DFT results

Within r2SCAN, monoclinic BaGe2S4 (space group C2, #5) is found to have a calculated density of 3.75 g/cm^3, an E_hull (compound itself excluded from the hull) of 71 meV/atom and a cohesive energy Ec of 4.06 eV per atom.